Computed values

CdI2-type SiS2 [P-3m1] by HSE06+BSE => electron–hole binding energy of the lowest direct excitonic state 0.343 eV
C6H3F3 [C2/c] by HSE06+BSE => electron–hole binding energy of the lowest direct excitonic state 2.794 eV, first bright exciton energy EX 3.707 eV, real part of the complex refractive index at 589 nm with excitonic effects 1.722
C6H2F4O2 [No. 14] by HSE06+BSE => electron–hole binding energy of the lowest direct excitonic state 1.530 eV, real part of the complex refractive index at 589 nm with excitonic effects 1.726
CS2 [No. 136], P = 6 GPa by G0W0+BSE => electron–hole binding energy of the lowest direct excitonic state 0.783 eV, first bright exciton energy EX 3.251 eV, real part of the complex refractive index at 589 nm with excitonic effects 2.398
LiYCl4 [No. 12], uniaxial [010] strain of -1% by HSE06+BSE => electron–hole binding energy of the lowest direct excitonic state 1.218 eV, real part of the complex refractive index at 589 nm with excitonic effects 1.883
Cs2P2SO5 [No. 44], +1% (001) biaxial strain by HSE06+BSE => electron–hole binding energy of the lowest direct excitonic state 2.474 eV, real part of the complex refractive index at 589 nm with excitonic effects 1.682
CCl3F3Si [C2/m] by HSE06+BSE => electron–hole binding energy of the lowest direct excitonic state 2.800 eV, first bright exciton energy EX 5.379 eV, real part of the complex refractive index at 589 nm with excitonic effects 1.642
ZnAlBO4 [I-4], +0.8% biaxial strain in the (001) plane by HSE06+BSE => electron–hole binding energy of the lowest direct excitonic state 0.584 eV, first bright exciton energy EX 5.742 eV, real part of the complex refractive index at 589 nm with excitonic effects 1.780
CH3SiNO [No. 62] by G0W0+BSE => electron–hole binding energy of the lowest direct excitonic state 2.700 eV, first bright exciton energy EX 7.682 eV, real part of the complex refractive index at 589 nm with excitonic effects 1.598
LaYLuAlO6 [No. 146] by HSE06+BSE (remark: doubtful) => electron–hole binding energy of the lowest direct excitonic state 0.602 eV, first bright exciton energy EX 5.571 eV, real part of the complex refractive index at 589 nm with excitonic effects 2.104
C10H8N2 [No. 14] by HSE06+BSE => electron–hole binding energy of the lowest direct excitonic state 1.398 eV, first bright exciton energy EX 2.826 eV, real part of the complex refractive index at 589 nm with excitonic effects 1.924
SiH3Cl [Cmc21] by HSE06+BSE => electron–hole binding energy of the lowest direct excitonic state 1.924 eV, first bright exciton energy EX 5.061 eV, real part of the complex refractive index at 589 nm with excitonic effects 1.719
CaTiGe2O7 [No. 5] by HSE06+BSE => electron–hole binding energy of the lowest direct excitonic state 1.179 eV, first bright exciton energy EX 3.950 eV, real part of the complex refractive index at 589 nm with excitonic effects 2.100
Ba2AlTaO6 [No. 225] by HSE06+BSE => electron–hole binding energy of the lowest direct excitonic state 0.962 eV, real part of the complex refractive index at 589 nm with excitonic effects 2.131
MgHfN2 [No. 156], -0.5% (11-20) biaxial strain by HSE06+BSE => electron–hole binding energy of the lowest direct excitonic state 0.454 eV, first bright exciton energy EX 3.915 eV, real part of the complex refractive index at 589 nm with excitonic effects 2.739
ScCdAlO4 [No. 160], constrained to the ScZnAlO4 lattice by HSE06+BSE => electron–hole binding energy of the lowest direct excitonic state 0.701 eV, first bright exciton energy EX 3.506 eV, real part of the complex refractive index at 589 nm with excitonic effects 2.034